Simulation summary

TiSiTe (P4/nmm) by r2SCAN+rVV10 → E above hull 7 meV per atom, cohesive energy 4.77 eV/atom, total density of states (TDOS) at E_F 0.32 per eV per atom, γ_band 2.22 mJ/(mol K²), theoretical density 5.60 g/cm^3, ΔH_f (incl. SOC) -0.693 eV/atom
CaY (P4/nmm) by DFT-r2SCAN → E above hull 68 meV per atom, cohesive energy 3.03 eV/atom, total density of states (TDOS) at E_F 0.94 per eV per atom, γ_band 4.44 mJ/(mol K²), theoretical density 2.82 g/cm^3
NbP2 (C2/m), +3.6% uniaxial strain along [010], other dimensions held by PBEsol+DMFT → Sommerfeld coefficient γ 0.555 mJ/(mol K²)
TlTe2O6 (Fd-3m) by DFT-r2SCAN → E above hull 24 meV per atom, cohesive energy 3.62 eV/atom, total density of states (TDOS) at E_F 0.03 per eV per atom, γ_band 0.72 mJ/(mol K²), theoretical density 6.57 g/cm^3, ΔH_f (incl. SOC) -0.956 eV/atom
Ca2RhHfO6 (P21/c) by DFT-r2SCAN → E above hull 38 meV per atom, cohesive energy 6.05 eV/atom, total density of states (TDOS) at E_F 0.17 per eV per atom, γ_band 3.9 mJ/(mol K²), theoretical density 6.34 g/cm^3, ΔH_f (incl. SOC) -2.750 eV/atom
Y3Rh7P2 (Cmmm) by DFT-r2SCAN → E above hull 0.0 meV per atom, cohesive energy 5.80 eV/atom, total density of states (TDOS) at E_F 0.53 per eV per atom, γ_band 14.9 mJ/(mol K²), theoretical density 8.64 g/cm^3
FeNi2Pt (I-4m2) by DFT-r2SCAN → E above hull 32 meV per atom, cohesive energy 5.12 eV/atom, total density of states (TDOS) at E_F 0.97 per eV per atom, γ_band 9.16 mJ/(mol K²), theoretical density 12.49 g/cm^3, ΔH_f (incl. SOC) -0.207 eV/atom
YAgCr2O8 (I-4) by DFT-r2SCAN → C_v(50 K) 44 J/(mol K), C_v(100 K) 108 J/(mol K), C_v(200 K) 182 J/(mol K), C_v(298 K) 222 J/(mol K), C_v(600 K) 271 J/(mol K), C_v(1000 K) 288 J/(mol K)